Calculated properties

Task: estimate the r2SCAN with HSE06 band edges result for sulfur replacing chlorine in Pb2NbO2(SeO3)2Cl (space group P21, monoclinic) (remark: further charges may be stable).
Answer: zero phonon line (electron capture at charge 0) 2.09 eV

Q: What does DD-RSH-CAM give for a copper interstitial in rhombohedral BaTiO3 (remark: further charges may be stable)?
A: The zero phonon line (hole capture at charge +1) is 3.90 eV, the relaxation energy (hole capture at charge +1) is 1.55 eV, the emission peak if radiative (hole capture at charge +1) is 2.35 eV and the emission width at 300 K (hole capture at charge +1) is 0.80 eV.

Q: What does r2SCAN with HSE06 band edges give for a gallium antisite on the silver site in Ag2Ga2Se3S (space group C2, monoclinic) (remark: further charges may be stable)?
A: The zero phonon line (hole capture at charge +1) is 1.12 eV, the relaxation energy (hole capture at charge +1) is 0.50 eV, the mean phonon energy (hole capture at charge +1) is 21 meV, the lower bound on the Huang Rhys factor (hole capture at charge +1) is 23.5, the classical barrier to nonradiative capture (hole capture at charge +1) is 0.19 eV and the emission peak if radiative (hole capture at charge +1) is 0.62 eV.

Task: estimate the r2SCAN+rVV10 with HSE06 band edges result for dysprosium replacing lanthanum in La4N2Se3 (space group C2/c, monoclinic) (site 8f at 0.16 0.42 0.57) (remark: further charges may be stable).
Answer: zero phonon line (electron capture at charge +4) 1.92 eV, relaxation energy (electron capture at charge +4) 0.69 eV, mean phonon energy (electron capture at charge +4) 68 meV, classical barrier to nonradiative capture (electron capture at charge +4) 0.56 eV, emission peak if radiative (electron capture at charge +4) 1.24 eV and emission width at 300 K (electron capture at charge +4) 0.55 eV

Q: What does r2SCAN with HSE06 band edges give for the oxygen vacancy in Sr2BiV3O11 (space group P-1, triclinic) (site 2i at 0.47 0.66 0.41) (remark: further charges may be stable)?
A: The zero phonon line (hole capture at charge +1) is 2.67 eV, the relaxation energy (hole capture at charge +1) is 1.05 eV, the mean phonon energy (hole capture at charge +1) is 83 meV, the lower bound on the Huang Rhys factor (hole capture at charge +1) is 12.6, the classical barrier to nonradiative capture (hole capture at charge +1) is 0.63 eV and the emission peak if radiative (hole capture at charge +1) is 1.62 eV.

Task: estimate the r2SCAN with HSE06 band edges result for nitrogen replacing oxygen in Sc11Nb3O24 (space group P1, triclinic) (site 1a at 0.59 0.66 0.62).
Answer: zero phonon line (electron capture at charge 0) 3.21 eV, relaxation energy (electron capture at charge 0) 1.33 eV, mean phonon energy (electron capture at charge 0) 59 meV, lower bound on the Huang Rhys factor (electron capture at charge 0) 22.8, classical barrier to nonradiative capture (electron capture at charge 0) 0.66 eV and emission peak if radiative (electron capture at charge 0) 1.88 eV

Q: What does r2SCAN with HSE06 band edges give for fluorine replacing sulfur in cubic Na2S?
A: The zero phonon line (hole capture at charge 0) is 2.93 eV, the relaxation energy (hole capture at charge 0) is 0.76 eV, the mean phonon energy (hole capture at charge 0) is 26 meV, the lower bound on the Huang Rhys factor (hole capture at charge 0) is 28.9, the classical barrier to nonradiative capture (hole capture at charge 0) is 1.54 eV and the emission peak if radiative (hole capture at charge 0) is 2.17 eV.

Q: What does HSE06 hybrid DFT give for cerium replacing gallium in β-Ga2O3 (site 4i at 0.34 0 0.19) (remark: further charges may be stable)?
A: The zero phonon line (hole capture at charge 0) is 3.23 eV, the relaxation energy (hole capture at charge 0) is 1.09 eV, the mean phonon energy (hole capture at charge 0) is 73 meV, the lower bound on the Huang Rhys factor (hole capture at charge 0) is 15.1, the classical barrier to nonradiative capture (hole capture at charge 0) is 1.05 eV and the emission peak if radiative (hole capture at charge 0) is 2.14 eV.